r²SCAN run on orthorhombic Na2Zn2Si2O7 [#40] finished: Zn 3d PDOS per atom integrated over occupied states = 9.9, occupied Zn 3d band center relative to the valence band maximum = -3.95 eV, Si 3p PDOS per atom integrated over occupied states = 0.9, occupied Si 3p band center relative to the valence band maximum = -4.01 eV, O 2p PDOS per atom integrated over occupied states = 5.3, occupied O 2p band center relative to the valence band maximum = -2.45 eV
r²SCAN run on monoclinic Zr-Ru compound Zr5Ru [#12] finished: Zr 4d PDOS per atom integrated over occupied states = 3.1, normalized first moment of the occupied Zr 4d projected density of states about EF = -1.60 eV, Ru 4d PDOS per atom integrated over occupied states = 7.4, normalized first moment of the occupied Ru 4d projected density of states about EF = -2.63 eV
r2SCAN+rVV10 run on triclinic C26H22CuN4O10 [#2] finished: C 2p PDOS per atom integrated over occupied states = 2.7, occupied C 2p band center relative to the valence band maximum = -5.65 eV, O 2p PDOS per atom integrated over occupied states = 4.6, occupied O 2p band center relative to the valence band maximum = -4.19 eV
r²SCAN run on eta-Ti4Fe2O finished: Ti 3d PDOS per atom integrated over occupied states = 2.9, normalized first moment of the occupied Ti 3d projected density of states about EF = -1.90 eV, Fe 3d PDOS per atom integrated over occupied states = 6.8, normalized first moment of the occupied Fe 3d projected density of states about EF = -2.35 eV, O 2p PDOS per atom integrated over occupied states = 4.9, normalized first moment of the occupied O 2p projected density of states about EF = -7.39 eV
r²SCAN run on orthorhombic Ba-Sn compound Ba2Sn [#62] finished: Ba 5p PDOS per atom integrated over occupied states = 6.0, occupied Ba 5p band center relative to the valence band maximum = -14.21 eV, Sn 5s PDOS per atom integrated over occupied states = 1.7, occupied Sn 5s band center relative to the valence band maximum = -6.26 eV, Sn 5p PDOS per atom integrated over occupied states = 4.4, occupied Sn 5p band center relative to the valence band maximum = -0.89 eV
r2SCAN+rVV10 run on BaCoSn [P4/nmm] finished: Sn 5p PDOS per atom integrated over occupied states = 3.7, normalized first moment of the occupied Sn 5p projected density of states about EF = -2.11 eV
r2SCAN+rVV10 run on triclinic C19H15ClN2O [#2] finished: C 2p PDOS per atom integrated over occupied states = 2.7, occupied C 2p band center relative to the valence band maximum = -5.46 eV, H 1s PDOS per atom integrated over occupied states = 0.6, occupied H 1s band center relative to the valence band maximum = -6.66 eV, O 2p PDOS per atom integrated over occupied states = 4.6, occupied O 2p band center relative to the valence band maximum = -5.51 eV
r²SCAN run on RbBa2OsO6 [P21/c] finished: Rb 4p PDOS per atom integrated over occupied states = 5.9, normalized first moment of the occupied Rb 4p projected density of states about EF = -10.80 eV, Ba 5p PDOS per atom integrated over occupied states = 5.9, normalized first moment of the occupied Ba 5p projected density of states about EF = -12.31 eV, Os 5d PDOS per atom integrated over occupied states = 4.7, normalized first moment of the occupied Os 5d projected density of states about EF = -6.34 eV
r²SCAN run on Pd3GaO6 [Cmmm] finished: O 2p PDOS per atom integrated over occupied states = 4.8, normalized first moment of the occupied O 2p projected density of states about EF = -4.95 eV
r2SCAN+rVV10 run on monoclinic Tl2Ga2Te3 (thallium gallium telluride) [#12] finished: Tl 6s PDOS per atom integrated over occupied states = 1.9, normalized first moment of the occupied Tl 6s projected density of states about EF = -5.82 eV, Tl 6p PDOS per atom integrated over occupied states = 1.1, Ga 4s PDOS per atom integrated over occupied states = 1.2, normalized first moment of the occupied Ga 4s projected density of states about EF = -7.42 eV, Ga 4p PDOS per atom integrated over occupied states = 1.9
r²SCAN run on tetragonal Ti2Mn2Ir2GaGe [#115] finished: Ti 3d PDOS per atom integrated over occupied states = 2.9, normalized first moment of the occupied Ti 3d projected density of states about EF = -2.60 eV, Mn 3d PDOS per atom integrated over occupied states = 5.7, normalized first moment of the occupied Mn 3d projected density of states about EF = -3.00 eV, Ir 5d PDOS per atom integrated over occupied states = 8.0, normalized first moment of the occupied Ir 5d projected density of states about EF = -3.71 eV
r²SCAN run on trigonal KSnIO6 [#149] finished: K 3p PDOS per atom integrated over occupied states = 6.0, occupied K 3p band center relative to the valence band maximum = -10.15 eV, Sn 5s PDOS per atom integrated over occupied states = 0.7, occupied Sn 5s band center relative to the valence band maximum = -6.12 eV, Sn 5p PDOS per atom integrated over occupied states = 0.9, occupied Sn 5p band center relative to the valence band maximum = -3.60 eV
r²SCAN run on orthorhombic BaCa2PtO5 (barium calcium platinum oxide) [#71] finished: Ba 5p PDOS per atom integrated over occupied states = 5.9, occupied Ba 5p band center relative to the valence band maximum = -11.98 eV, Pt 5d PDOS per atom integrated over occupied states = 7.6, occupied Pt 5d band center relative to the valence band maximum = -4.21 eV, O 2p PDOS per atom integrated over occupied states = 5.2, occupied O 2p band center relative to the valence band maximum = -2.95 eV
r²SCAN run on La3PtSi3 [Imm2] finished: Si 3p PDOS per atom integrated over occupied states = 2.9, normalized first moment of the occupied Si 3p projected density of states about EF = -2.62 eV
r²SCAN run on monoclinic La-Pd-Cu compound La8PdCu2 [#12] finished: La 5d PDOS per atom integrated over occupied states = 2.3, normalized first moment of the occupied La 5d projected density of states about EF = -1.26 eV, La 4f PDOS per atom integrated over occupied states = 0.1, normalized first moment of the occupied La 4f projected density of states about EF = -1.12 eV, Pd 4d PDOS per atom integrated over occupied states = 9.2, normalized first moment of the occupied Pd 4d projected density of states about EF = -3.33 eV
r2SCAN+U run on cubic Rb2CdNiF6 (rubidium cadmium nickel fluoride) [#225] finished: F 2p PDOS per atom integrated over occupied states = 5.8, occupied F 2p band center relative to the valence band maximum = -2.62 eV
r2SCAN+rVV10 run on triclinic C14H13BrN2OS [#2] finished: N 2p PDOS per atom integrated over occupied states = 3.6, occupied N 2p band center relative to the valence band maximum = -6.03 eV, S 3p PDOS per atom integrated over occupied states = 4.4, occupied S 3p band center relative to the valence band maximum = -1.29 eV, Br 4p PDOS per atom integrated over occupied states = 5.0, occupied Br 4p band center relative to the valence band maximum = -2.38 eV
r²SCAN run on monoclinic W-Rh-Pt compound WRh6Pt [#12] finished: W 5d PDOS per atom integrated over occupied states = 4.7, normalized first moment of the occupied W 5d projected density of states about EF = -3.47 eV, Rh 4d PDOS per atom integrated over occupied states = 8.2, normalized first moment of the occupied Rh 4d projected density of states about EF = -3.09 eV, Pt 5d PDOS per atom integrated over occupied states = 8.9, normalized first moment of the occupied Pt 5d projected density of states about EF = -3.63 eV
r²SCAN run on monoclinic KGdPdO3 (potassium gadolinium palladium oxide) [#12] finished: K 3p PDOS per atom integrated over occupied states = 5.9, occupied K 3p band center relative to the valence band maximum = -13.08 eV, Gd 5d PDOS per atom integrated over occupied states = 1.2, occupied Gd 5d band center relative to the valence band maximum = -3.29 eV, Gd 4f PDOS per atom integrated over occupied states = 7.1, occupied Gd 4f band center relative to the valence band maximum = -3.32 eV
r²SCAN run on orthorhombic CsTlCaF6 (cesium thallium calcium fluoride) [#74] finished: Cs 5p PDOS per atom integrated over occupied states = 6.0, occupied Cs 5p band center relative to the valence band maximum = -5.04 eV, Tl 6s PDOS per atom integrated over occupied states = 0.6, occupied Tl 6s band center relative to the valence band maximum = -4.50 eV, Tl 6p PDOS per atom integrated over occupied states = 0.5, occupied Tl 6p band center relative to the valence band maximum = -2.32 eV
r²SCAN run on monoclinic Mn-Fe-Ga compound Mn5Fe5Ga2 [#12] finished: Ga 4p PDOS per atom integrated over occupied states = 2.7, normalized first moment of the occupied Ga 4p projected density of states about EF = -3.86 eV
r2SCAN+U+rVV10 run on CoHPO3·H2O [Pca21] finished: O 2p PDOS per atom integrated over occupied states = 5.1, occupied O 2p band center relative to the valence band maximum = -3.95 eV
r²SCAN run on monoclinic Ca-Mg-Sn compound CaMg3Sn2 [#12] finished: Sn 5s PDOS per atom integrated over occupied states = 1.7, normalized first moment of the occupied Sn 5s projected density of states about EF = -7.58 eV, Sn 5p PDOS per atom integrated over occupied states = 4.2, normalized first moment of the occupied Sn 5p projected density of states about EF = -2.41 eV
r²SCAN run on BaYCuSeS2 [Cmcm] finished: Ba 5p PDOS per atom integrated over occupied states = 6.0, occupied Ba 5p band center relative to the valence band maximum = -13.05 eV, Y 4d PDOS per atom integrated over occupied states = 1.9, Cu 3d PDOS per atom integrated over occupied states = 9.7, occupied Cu 3d band center relative to the valence band maximum = -1.82 eV, Se 4p PDOS per atom integrated over occupied states = 5.0
r²SCAN run on tetragonal Mg-Hf-Ga compound MgHfGa6 [#123] finished: Hf 5d PDOS per atom integrated over occupied states = 3.3, normalized first moment of the occupied Hf 5d projected density of states about EF = -2.70 eV, Ga 4s PDOS per atom integrated over occupied states = 1.1, normalized first moment of the occupied Ga 4s projected density of states about EF = -6.24 eV, Ga 4p PDOS per atom integrated over occupied states = 2.1, normalized first moment of the occupied Ga 4p projected density of states about EF = -4.05 eV
r²SCAN run on ScMoMn [Imma] finished: Sc 3d PDOS per atom integrated over occupied states = 1.8, normalized first moment of the occupied Sc 3d projected density of states about EF = -1.41 eV, Mo 4d PDOS per atom integrated over occupied states = 5.6, normalized first moment of the occupied Mo 4d projected density of states about EF = -2.03 eV, Mn 3d PDOS per atom integrated over occupied states = 5.7, normalized first moment of the occupied Mn 3d projected density of states about EF = -2.15 eV
r2SCAN+U run on rhombohedral Ba3Cr(BO3)3 [#148] finished: Ba 5p PDOS per atom integrated over occupied states = 5.9, occupied Ba 5p band center relative to the valence band maximum = -11.06 eV, Cr 3d PDOS per atom integrated over occupied states = 4.1, occupied Cr 3d band center relative to the valence band maximum = -2.02 eV, B 2p PDOS per atom integrated over occupied states = 1.1, occupied B 2p band center relative to the valence band maximum = -4.71 eV
r²SCAN run on orthorhombic Pd-In-Sn compound Pd2InSn [#59] finished: Pd 4d PDOS per atom integrated over occupied states = 9.3, normalized first moment of the occupied Pd 4d projected density of states about EF = -3.39 eV, In 5s PDOS per atom integrated over occupied states = 1.3, normalized first moment of the occupied In 5s projected density of states about EF = -5.38 eV, In 5p PDOS per atom integrated over occupied states = 1.8, normalized first moment of the occupied In 5p projected density of states about EF = -3.05 eV
r²SCAN run on orthorhombic Rh-Pt-Sn compound Rh3PtSn2 [#26] finished: Rh 4d PDOS per atom integrated over occupied states = 8.5, normalized first moment of the occupied Rh 4d projected density of states about EF = -2.36 eV, Pt 5d PDOS per atom integrated over occupied states = 9.1, normalized first moment of the occupied Pt 5d projected density of states about EF = -3.43 eV, Sn 5s PDOS per atom integrated over occupied states = 1.3, normalized first moment of the occupied Sn 5s projected density of states about EF = -8.54 eV
r2SCAN+rVV10 run on monoclinic C4H6CuN6S2 [#14] finished: Cu 3d PDOS per atom integrated over occupied states = 9.4, occupied Cu 3d band center relative to the valence band maximum = -2.85 eV, C 2p PDOS per atom integrated over occupied states = 2.2, occupied C 2p band center relative to the valence band maximum = -6.30 eV, N 2p PDOS per atom integrated over occupied states = 3.5, occupied N 2p band center relative to the valence band maximum = -5.81 eV
r²SCAN run on MnPt3 [I4/mmm] finished: Mn 3d PDOS per atom integrated over occupied states = 5.5, normalized first moment of the occupied Mn 3d projected density of states about EF = -3.03 eV, Pt 5d PDOS per atom integrated over occupied states = 9.0, normalized first moment of the occupied Pt 5d projected density of states about EF = -3.47 eV
r2SCAN+U run on orthorhombic Mg3Co2O7 (magnesium cobalt oxide) [#36] finished: Co 3d PDOS per atom integrated over occupied states = 6.9, occupied Co 3d band center relative to the valence band maximum = -3.51 eV, O 2p PDOS per atom integrated over occupied states = 5.1, occupied O 2p band center relative to the valence band maximum = -2.52 eV